MgV$_5$O$_{10}$ (magnesium vanadium oxide) in P1 by r2SCAN+U shifted to the HSE06 gap -> calculated absorption onset relative to the band gap 0.24 eV, photon energy at which the direct absorption coefficient reaches 10 μm⁻¹ 1.56 eV, α$_{direct}$ at λ = 589 nm 29 per μm, ideal solar cell efficiency for a 0.5 μm thick absorber with direct absorption only 25.4 %
SrGe(PO$_4$)$_2$ in C2/m, hole-type charge carriers by HSE06 with spin–orbit coupling -> thermoelectric power (TEP) at 600 K with doping of 1e+18 per cubic centimetre 740 μV/K, thermoelectric power (TEP) at 600 K with doping of 1e+19 per cubic centimetre 542 μV/K, thermoelectric power (TEP) at 600 K with doping of 1e+20 per cubic centimetre 344 μV/K, thermoelectric power (TEP) at 600 K with doping of 1e+21 per cubic centimetre 154 μV/K
AgMn$_2$InTe$_4$ (silver manganese indium telluride) in I$\bar{4}$2m by r2SCAN+rVV10 -> electric field gradient V$_{zz}$ at In -1.26 ×10²¹ V/m², quadrupole asymmetry parameter for indium 0.00, abs(C$_Q$) for In 23.5 MHz, In NQR frequency ν$_{NQR}$ (highest line) 3.92 MHz, electric field gradient V$_{zz}$ at Te 23.1 ×10²¹ V/m², quadrupole asymmetry parameter for tellurium 0.04
tetragonal scheelite bismuth vanadium tetraoxide by r2SCAN shifted to the HSE06 gap -> ordinary refractive index at 589 nm 2.68, n$_c$(589 nm) 2.47; vs observed: BiVO4 (phase not stated): refractive index = 2.45 (at 670 nm, mean index), refractive index = 2.45 (single crystal, at 670 nm, mean refractive index)
BL SnPO$_3$F by r2SCAN+rVV10 -> reversible work of separation per unit interface area 0.314 J/m^2, in-plane interlayer spring constant per unit area (k$_∥$) 43.8 GPa/nm, vertical separation Δz from the lower layer's top atom to the upper layer's bottom atom 1.763 Å
KAlAs$_2$O$_7$ in P$\bar{1}$ by r2SCAN shifted to the HSE06 gap -> photon energy at which the direct absorption coefficient reaches 1 μm⁻¹ 5.97 eV, calculated absorption onset relative to the band gap 0.52 eV, photon energy at which the direct absorption coefficient reaches 10 μm⁻¹ 6.63 eV, α$_{direct}$ at λ = 589 nm 0.00 per μm, ideal solar cell efficiency for a 0.5 μm thick absorber with direct absorption only 0.0 %
Ge2Pt2Sm in P4/nmm by DFT-r2SCAN -> product of resistivity and electron mean free path along the least favourable axis 33.0 ×10⁻¹⁶ Ω m²
ordered CdTe$_{0.5}$S$_{0.5}$ in R3m by HSE06 with spin–orbit coupling -> Seebeck coefficient at zero doping and T = 300 K -357 μV/K, Seebeck coefficient at zero doping and T = 600 K -208 μV/K, Seebeck coefficient at zero doping and T = 900 K -160 μV/K
Rb$_2$HgTeO$_4$ in I$\bar{4}$ by r2SCAN+rVV10 -> mean Bader basin volume V$_{Bader}$ of Rb 29.0 Å^3, mean Bader basin volume V$_{Bader}$ of Hg 42.0 Å^3, mean Bader basin volume V$_{Bader}$ of Te 13.7 Å^3, mean Bader basin volume V$_{Bader}$ of O 20.6 Å^3
KMn(CO$_3$)(PO$_4$) in P2$_1$ by r2SCAN+U -> hole effective mass along the b axis 1.6 m₀, m*$_h$ (∥ [101]) 4.3 m₀
Ni-Zn-In compound Ni$_4$Zn$_3$In in R$\bar{3}$m by DFT-r2SCAN -> bandwidth of hyperbolic dispersion 0.00 eV, mean interband ε″ (800–2500 nm) 17
Ti-Nb-Zn compound Ti$_2$NbZn in Cmmm by SevenNet-l3i5 (machine-learned potential) -> highest zone-center phonon frequency of the computed cell 213.7 cm^-1
Fe-Ru-Ir compound Fe$_6$RuIr in P$\bar{3}$m1, (2,2) superlattice by DFT-PBEsol -> electronic density of states near the Fermi level (within about 0.4 eV) 1.214 states/eV per atom
CsFeI$_3$ (cesium iron iodide) in C2/c by r2SCAN+U+rVV10 -> Pugh's ratio B/G 2.63, longitudinal wave speed c$_L$ 2.22 km s⁻¹, shear-wave speed c$_s$ 1.11 km s⁻¹, Debye velocity 1.25 km s⁻¹, Debye temperature 110 K, minimal lattice thermal conductivity (k$_{min}$) 0.22 W/m·K
β-distrontium silicate by DFT-r2SCAN (remark: without LO-TO splitting) -> highest optical phonon frequency at Γ 969 cm^-1
radium carbonate in Pnma by r2SCAN shifted to the HSE06 gap -> photon energy at which the direct absorption coefficient reaches 1 μm⁻¹ 7.18 eV, calculated absorption onset relative to the band gap 0.95 eV, photon energy at which the direct absorption coefficient reaches 10 μm⁻¹ 7.87 eV, α$_{direct}$ at λ = 589 nm 0.00 per μm, ideal solar cell efficiency for a 0.5 μm thick absorber with direct absorption only 0.0 %